Q: What does hybrid DFT (HSE06) give for monoclinic O8Pd3Zn2 in C2/m?
A: The theoretical E_gap is 2.52 eV.

Task: estimate the AM05 result for a neutral missing C atom (v_{C}) in triclinic CGe6Si in P1 (vs. pure elements, 32 atoms/cell) (remark: doubtful: it includes the strain energy of another functional's geometry).
Answer: defect formation enthalpy ΔH_f -1.70 eV

Task: estimate the DFT (r2SCAN) result for monoclinic CrRhV3 in C2/m.
Answer: ρλ along the worst axis 15.3 ×10⁻¹⁶ Ω m² and transport spin polarization P_t -10 %

Q: What does DFT (r2SCAN) give for orthorhombic HO6Rh3 in Pmn2_1?
A: The incompressibility is 216 GPa.

Q: What does hybrid DFT (HSE06) give for a substitutionally disordered alloy of AgGaxAl1−xO2 (x = 0.367) in R-3m?
A: The theoretical electronic band gap E_g with SOC included is 2.53 eV, the smallest direct gap among the calculated k-points is 4.18 eV and the theoretical bowing parameter b of the energy gap is -0.09 eV.

Q: What does DFT (r2SCAN) give for trigonal CsF6RbRh in P3m1?
A: The valence-band hole effective mass within the ab plane is 21 m_0.

Q: What does r2SCAN+rVV10 give for monoclinic Br6Pb2Pd in P2_1/c?
A: The incompressibility is 28 GPa.

Q: What does hybrid DFT (HSE06) give for the (100) surface of BaSi2O5 in Pnma (ending in Ba over 2 O, from the bulk band edges)?
A: The conduction band minimum below the vacuum level is -0.60 eV.

Task: estimate the DFT (r2SCAN) result for monoclinic Au2PtSn4 in C2/m.
Answer: number of 5d electrons per platinum atom in filled states 9.1, band center ε_5d − E_F of occupied Pt states -3.62 eV, number of 5d electrons per gold atom in filled states 9.6, band center ε_5d − E_F of occupied Au states -5.42 eV, number of 5s electrons per tin atom in filled states 1.6 and band center ε_5s − E_F of occupied Sn states -7.24 eV

Task: estimate the PET-OMat-S (machine-learned potential) result for rhombohedral Cd2HgMgTe4 in R3m (remark: without LO-TO splitting).
Answer: top zone-centre optical mode 250 1/cm

Task: estimate the hybrid DFT (HSE06) result for orthorhombic AlAs4Ga2In in Amm2.
Answer: average bond length from Ga to its 4 closest atoms 2.478 Å

Q: What does r2SCAN+SOC give for monoclinic Bi2Pd3Se2 in C2/m (remark: The undoped crystal's own electrons and holes change the coefficient by 10 μV/K or more up to 10²¹ per cm³ at 300 K, up to 10²¹ at 600 K and up to 10²¹ at 900 K, and the second set's often at heavier doping and lower temperature too. Those values, of which some even have their sign reversed, hang on the overlap, and on giving electrons and holes the same relaxation time. r2SCAN can close a real gap. HSE06 gives these bands no gap)?
A: The undoped electrical conductivity over relaxation time along the third principal axis at room temperature is 120 ×10¹⁸ per Ω m s, the undoped electrical conductivity over relaxation time along the third principal axis at 600 K is 120 ×10¹⁸ per Ω m s and the undoped electrical conductivity over relaxation time along the third principal axis at 900 K is 120 ×10¹⁸ per Ω m s.

Task: estimate the r2SCAN with HSE06 band edges result for a F dopant on an O site (F_{O}) in trigonal As2CaO6 in P-31m (remark: further charges may be stable).
Answer: transition level ε(-/+) measured from the VBM 4.48 eV and transition level ε(-/+) measured down from the CBM 1.23 eV

Q: What does DFT (r2SCAN) give for WB in P63/mmc?
A: The mass per unit volume is 14.61 g/cm^3, the cohesive energy E_c is 7.16 eV/atom and the total DOS at the Fermi energy is 0.498 per eV per atom.
In the lab, WB (tetragonal, I41/amd) shows a cohesive energy of 7.73 eV per atom (atomization energy from thermochemical data at 298 K). In the lab, WB (α, tetragonal, I41/amd) shows a density of 16 g/cm³ (theoretical density).

Task: estimate the DFT (r2SCAN) result for tetragonal Al4Si in I4/m.
Answer: 3p-projected local density of states at the Fermi level per eV per aluminum atom 0.24 and 3p-projected local density of states at the Fermi level per eV per silicon atom 0.29

Q: What does DFT (r2SCAN) give for cubic FeH8Li6 in Fm-3m?
A: The energy above the convex hull is 21 meV per atom, the cohesive energy E_c is 2.59 eV/atom and the mass per unit volume is 1.48 g/cm^3.

Q: What does SevenNet-0 (machine-learned potential) give for CdB2GeO6 in R-3?
A: The shear modulus (VRH average) is 60.60 GPa, the polycrystalline Young's modulus (Hill) is 158.1 GPa, the elastic stiffness coefficient c11 is 304.9 GPa, the elastic stiffness coefficient c12 is 113.9 GPa, the elastic stiffness coefficient c13 is 77.89 GPa and the elastic stiffness coefficient c33 is 151.4 GPa.

Q: What does DFT-PBEsol give for cubic AsNbRu in F-43m?
A: The static dielectric constant is 36.0.

Q: What does DFT (r2SCAN) give for orthorhombic CuLa2Pd3 in Pmm2?
A: The single-crystal elastic constant C44 is 6.7 GPa, the single-crystal elastic constant C55 is 19.6 GPa and the single-crystal elastic constant C66 is 23.2 GPa.

Q: What does r2SCAN+U shifted to the HSE06 gap give for monoclinic CaFeO12P4 in C2/c?
A: The real part of the refractive index at 589 nm with the electric field 46° off the a axis is 1.61, the refractive index for 589 nm light polarised parallel to the b-axis is 1.62 and the index of refraction at 589 nm for light polarized 17° from the c-axis is 1.63.

Task: estimate the r2SCAN+U result for triclinic BaCoNb2O8 in P-1 (for T = 600 K).
Answer: ω at 50% κ_ph accumulation (100 nm grains) 78 1/cm and ω at 90% κ_ph accumulation (100 nm grains) 632 1/cm

Q: What does r2SCAN with HSE06 band edges give for a N dopant on an O site (N_{O}) in monoclinic Ag2O9Ti4 in C2/m (4i site, fractional coordinates 0.39, 0, 0.55, in equilibrium with the competing phases the host would decompose into) (remark: further charges may be stable)?
A: The defect formation energy of the -1 charge state for E_F at the valence band edge is 5.70 eV.

Q: What does DFT (r2SCAN) give for LaIrPt in P-6m2?
A: The interband imaginary permittivity ε″ at 3 eV is 22 and the interband imaginary permittivity ε″ at 5 eV is 7.0.

Q: What does r2SCAN with HSE06 band edges give for a native Sc interstitial (Sc_{i}) in pyrochlore-type O7Sc2Si2 (remark: further charges may be stable)?
A: The zero-phonon line for hole capture in charge state +2 is 3.78 eV, the relaxation energy for hole capture in charge state +2 is 0.68 eV, the ⟨ħω⟩ (h⁺ capture, initial q = +2) is 85 meV, the Huang–Rhys factor S (lower bound, hole capture, q = +2) is 8.1, the classical barrier height E_b for nonradiative h⁺ capture at q = +2 is 3.51 eV and the peak photon energy emitted if hole capture by the +2 charge state is radiative is 3.10 eV.